Computed values

Task: estimate the r2SCAN meta-GGA result for Ti₄As₃ (I-43d).
Answer: cell volume (28 atoms) 450.0 Å³